First-principles data

| Formula | Space group | Theory | r2SCAN ratio of the top to the bottom of the first phonon gap (1 if gapless) | Vibrational zero-point energy at the r²SCAN level [meV/atom] | r2SCAN vibrational entropy at 298 K [J/(mol K)] |
|---|---|---|---|---|---|
| LiMgH3 | R3c | r²SCAN, harmonic | 1.17 | 129.3 | 50.5 |
| BaAgO$_2$ | P4/mmm | r²SCAN, harmonic | 1 | 37.9 | 123.2 |